Simulation summary

Cs2KAu3C6 (C2/m) by DFT-r2SCAN => cell volume V 666.6 Å³, number of formula units Z 2
RbKSe5 (Cm) by DFT-r2SCAN => cell volume V (Z = 2) 426.8 Å³
face-centered cubic Pt by AM05+SOC => cell volume V (4 atoms) 59.84 Å³
Pb3CdO4 (P4mm) by rev-vdW-DF2 => cell volume V (Z = 1) 153.8 Å³, volume per atom 19.23 Å³
LiCl·H2O (Pmma) by r2SCAN+rVV10 => cell volume V (10 atoms) 109.2 Å³, volume per atom 10.92 Å³
PbTl2HgBr4 (C2/m) by HISS+SOC => cell volume V (Z = 2) 554.3 Å³
Cu6GeAs (Fm-3m) by DFT-r2SCAN => cell volume V 403.2 Å³, number of atoms in the cell 32, volume per atom 12.60 Å³
ordered LuTe0.5S0.5 (R-3m) by DFT-r2SCAN => cell volume V (hexagonal axes) 278.9 Å³, number of atoms in the cell 12
ZnCa2Ba (Cmcm) by DFT-r2SCAN => cell volume V 634.7 Å³, number of formula units Z 4
Pd4B (C2/c) by DFT-r2SCAN => cell volume V 272.0 Å³, number of atoms in the cell 20
Nd4Cd3 (R-3) by DFT-r2SCAN => cell volume V (hexagonal axes, 42 atoms) 1230 Å³, volume per atom 29.28 Å³
ZrHfPb2O6 (R-3) by DFT-HSE06 => cell volume V (hexagonal axes) 417.5 Å³, number of formula units Z 3, volume per atom 13.92 Å³
InNi2PdSb (P3m1) by DFT-HSE06 => cell volume V (5 atoms) 81.41 Å³
Mn4Nb2GeSi (P4/mmm) by DFT-HSE06 => cell volume V 102.5 Å³, number of formula units Z 1
TlLi5O4 (P2/m) by DFT-PBEsol => cell volume V 96.97 Å³, number of formula units Z 1
NbRhO4 (Cmmm) by MS-PBEl => cell volume V (12 atoms) 135.8 Å³